First-principles data

HSE06 hybrid DFT run on AgRbSeTe2 (C2/c) (remark: doubtful) finished: calculated lowest direct bandgap = 0.510 eV